Calculated properties

CsNdZnTe₃ [Cmcm] by r2SCAN+rVV10 and r2SCAN => hole Fröhlich coupling constant 1.74, E_b (hole polaron) 29 meV, h⁺ polaron eff. mass 0.66 m₀, mean LO phonon frequency ω_LO 17 meV
LiNbWO6 [P-421m] by r2SCAN => hole Fröhlich coupling constant 4.94, E_b (hole polaron) 364 meV, mean LO phonon frequency ω_LO 70 meV
Ga₃AlP₄ [I4̄2m] by r2SCAN => hole Fröhlich coupling constant 0.262, E_b (hole polaron) 13 meV, mean LO phonon frequency ω_LO 51 meV
KLi4NbO5 [P-1] by r2SCAN => hole Fröhlich coupling constant 7.55, mean LO phonon frequency ω_LO 67 meV
BaTiO₃ [P2₁/m] by r2SCAN => hole Fröhlich coupling constant 6.62, mean LO phonon frequency ω_LO 43 meV
AlVO₄ [P1̄] by r2SCAN => hole Fröhlich coupling constant 5.20, mean LO phonon frequency ω_LO 91 meV
Cs3Sb2Br9 [P-3m1] by r2SCAN+rVV10 and r2SCAN => hole Fröhlich coupling constant 5.50, mean LO phonon frequency ω_LO 17 meV
SrGaPO [P6₃mc] by r2SCAN => hole Fröhlich coupling constant 1.04, E_b (hole polaron) 48 meV, h⁺ polaron eff. mass 0.80 m₀, mean LO phonon frequency ω_LO 46 meV
Ca₃MgTe₄ [Cmmm] by r2SCAN+rVV10 and r2SCAN => hole Fröhlich coupling constant 1.38, E_b (hole polaron) 39 meV, h⁺ polaron eff. mass 0.64 m₀, mean LO phonon frequency ω_LO 28 meV
Ca₄Te₃S [P2/c] by r2SCAN+rVV10 and r2SCAN => hole Fröhlich coupling constant 1.41, E_b (hole polaron) 42 meV, h⁺ polaron eff. mass 0.58 m₀, mean LO phonon frequency ω_LO 30 meV
Sn2Sb2Te5 [P-3m1] by r2SCAN+rVV10 and r2SCAN => hole Fröhlich coupling constant 0.178, E_b (hole polaron) 2.5 meV, h⁺ polaron eff. mass 0.084 m₀, mean LO phonon frequency ω_LO 14 meV
Dy₃NTe₃ [P2₁/c] by r2SCAN+rVV10 and r2SCAN => hole Fröhlich coupling constant 1.07, E_b (hole polaron) 26 meV, h⁺ polaron eff. mass 0.48 m₀, mean LO phonon frequency ω_LO 24 meV